Calculated properties

When Pt2Rh6Mo (C2/m) is calculated with r2SCAN, the bandwidth of hyperbolic dispersion is 0.00 eV and the absorptive part ε2 of the interband dielectric function averaged from 800 to 2500 nm is 112.
When GeCl2F (I4/mmm) is calculated with PET-MAD-S 1.6 (machine-learned potential), the ΔEf is -1.29 eV atom⁻¹.
When Ti6Si2C (P-62m) is calculated with HSE06, the volume per atom is 13.9 Å³/atom.
We ran r2SCAN with HSE06 band edges on ErS/ZnSe(110) (remark: this method failed its lab check; 4f levels left out) and found that its n-type SBH is 0.25 eV and its p-type SBH is 2.04 eV.
We ran r2SCAN on Ir2TaSc (P4/mmm) and found that its ΔEf is -0.81 eV atom⁻¹.
When Na4H2O2BrCl (Pm) is calculated with r2SCAN, the highest Gamma-point phonon wavenumber of the calculated cell is 3771 1/cm and the alloy formation enthalpy from the P21/m parent compounds Na2HOBr and Na2HOCl is 3.327 meV per atom.
When Mn3CoLa4O12 (P-1) is calculated with r2SCAN+U, the ⟨q_Bader⟩(La) is 2.16 e, the ⟨q_Bader⟩(Co) is 1.42 e, the ⟨q_Bader⟩(Mn) is 1.86 e and the ⟨q_Bader⟩(O) is -1.30 e.
We ran r2SCAN+rVV10 and r2SCAN on AlCdSbTe (R3m) and found that its peak electromechanical coupling k² of the shear thickness mode is 0.0 %, its thin-film piezo coefficient e31f (max.) is 0.03 C/m2 and its highest figure of merit for piezoelectric energy harvesting is 0 GPa.
We ran r2SCAN on Sr3IrAg (C2/m) and found that its calculated Eg is 0.00 eV.
We ran r2SCAN on ordered Hf0.5Ti0.5Mn (P4/mmm) and found that its volume per atom is 16.3 Å³/atom.
When NiGe (nickel germanide) (P-62m) is calculated with r2SCAN, the magnetic moment is 0.00 μB/atom.
We ran r2SCAN+SOC on ScCoIn (Cmcm) and found that its cobalt orbital moment m_orb for S ∥ c is 0.065 μ_B and its mL(Co) with spins along the a direction is 0.058 μ_B.
We ran HSE06+SOC on AuAgTe (C2/m) and found that its undoped Seebeck coefficient along the best-conducting direction at 300 K is 9 uV/K, its undoped Seebeck coefficient along the best-conducting direction at 600 K is 16 uV/K, its undoped Seebeck coefficient along the best-conducting direction at 900 K is 20 uV/K, its undoped Seebeck coefficient along the second-best conducting direction at 300 K is 4 uV/K, its undoped Seebeck coefficient along the second-best conducting direction at 600 K is 10 uV/K and its undoped Seebeck coefficient along the second-best conducting direction at 900 K is 21 uV/K.
When LiGeNbO5 (Pnma) is calculated with r2SCAN, the electron effective mass m* is 2.80 mₑ.
We ran r2SCAN with HSE06 band edges on CuGa2/AlGaSb2(001) (remark: this method failed its lab check) and found that its n-type SBH is 0.59 eV and its p-type SBH is 0.26 eV.
When the point defect Pm_Cd in ordered Mg0.5Cd0.5Te (R3m) is calculated with r2SCAN+rVV10 with HSE06 band edges (remark: further charges may be stable; 4f levels left out), the transition level ε(+/−) measured from the VBM is 2.15 eV and the transition level ε(+/−) measured down from the CBM is 0.07 eV.
We ran r2SCAN on KTl2ReF8 (P2/m) and found that its number of 5d electrons per rhenium atom in filled states is 4.0, its band center ε_5d − E_VBM of occupied Re states is -4.99 eV, its number of 2p electrons per fluorine atom in filled states is 5.6 and its band center ε_2p − E_VBM of occupied F states is -4.53 eV.
We ran r2SCAN on BaSrS2O8 (P-3m1) (remark: has imaginary modes) and found that its lowest phonon frequency ω_min (imaginary shown as negative) is -31 1/cm, its ω_max is 1203 1/cm and its frequency of the highest longitudinal optical (LO) mode at the Γ point is 1198 1/cm.
When Pd5Co (Cmmm) is calculated with r2SCAN, the K0 is 180 GPa.
We ran r2SCAN+U+rVV10 on Cr3O8 (C2/m) and found that its ΔEf is -1.61 eV atom⁻¹.
We ran WC on CsErS2 (R-3m) and found that its magnetic moment is 0.75 μB/atom.
We ran r2SCAN on CrIr3 (Pmmn) and found that its Fermi-level DOS projected onto Cr 3d orbitals (per eV per Cr atom) is 1.02 and its Fermi-level DOS projected onto Ir 5d orbitals (per eV per Ir atom) is 0.77.
We ran r2SCAN on InScSr2S5 (Cmc21) and found that its Vzz at the Sc nucleus is 1.02 ×10²¹ V/m², its ηQ(Sc) is 0.27, its magnitude of e²qQ/h at the Sc site is 5.44 MHz, its frequency of the uppermost Sc NQR line is 1.16 MHz, its Vzz at the In nucleus is 13.5 ×10²¹ V/m² and its ηQ(In) is 0.75.
When AuBa2P2 (C2/m) is calculated with r2SCAN+rVV10, the shortest P–P distance is 2.27 Å, the shortest Au–P bond length is 2.51 Å and the shortest Ba–P bond length is 3.25 Å.